The neutral V_Pt defect (next to 8 Ni and 4 Pt) in Fe2Pt5Ni5 (C2/m, no. 12) (36 atoms per supercell) was studied in DFT-PBEsol, where its N(E) within ~0.4 eV of E_F equals 1.222 states/eV per atom, its DOS spin polarization near E_F equals -34.11 %, its total magnetization of the cell equals 31.78 μ_B and its largest on-site spin moment equals 2.969 μ_B.

Ca2Cu2Si (C2/c, no. 15) was studied in DFT-r2SCAN, where its zz component of the Ca electric-field-gradient tensor in its principal axis system equals 1.89 ×10²¹ V/m², its EFG asymmetry parameter η at the Ca site equals 0.77, its Ca quadrupolar coupling magnitude equals 1.86 MHz, its highest zero-field quadrupole resonance frequency of the Ca nuclei equals 0.374 MHz, its zz component of the Cu electric-field-gradient tensor in its principal axis system equals 8.80 ×10²¹ V/m² and its EFG asymmetry parameter η at the Cu site equals 0.05.

Ti4InAs3 (P6_3/mmc, no. 194) was studied in MACE-MPA-0 (machine-learned potential), where its lowest zone-center optical phonon frequency (negative if imaginary) equals 44.53 cm-1.

In2TeS5 (P1, no. 1) was studied in an optimally tuned hybrid with spin-orbit coupling, where its calculated energy gap equals 2.88 eV.